Calculated properties

InB5N6 [Amm2] was studied in SevenNet-0+D3(BJ) (machine-learned potential), where its unit cell volume equals 265.3 Å³ and its number of atoms in the cell equals 24.
Ti6In2N [P-3m1] was studied in PET-OMat-S (machine-learned potential), where its conventional cell volume (Z = 1) equals 147.5 Å³.